Computed values

Within MACE-MPA-0 (machine-learned potential), Hf6CoSe2 in P-62m (remark: without LO-TO splitting) is found to have a top zone-centre optical mode of 200 cm-1.